Simulation summary

| Formula | Symmetry | Method | VB1–VB2 splitting [eV] |
|---|---|---|---|
| monoclinic orthophosphoric acid (H$_{3}$PO$_{4}$) | P2$_{1}$/c | r2SCAN+rVV10 | 0.05 |
| AuAlO2 | R-3m | r2SCAN | 1.41 |
| monoclinic C$_{10}$H$_{18}$O$_{6}$Zn | P2$_{1}$/c | r2SCAN+rVV10 | 0.00 |
| monoclinic K$_{3}$VO$_{3}$S | P2$_{1}$/m | r2SCAN | 0.00 |
| tetragonal Rb$_{2}$HgPdCl$_{6}$ | I4/mmm | r2SCAN+rVV10 | 0.75 |
| triclinic CdSn$_{2}$F$_{6}$·6H$_{2}$O | P-1 | r2SCAN+rVV10 | 0.30 |
| AgBePO4 | I-4 | r2SCAN | 0.49 |
| AgCu3Ta4O12 | Im-3 | r2SCAN | 0.00 |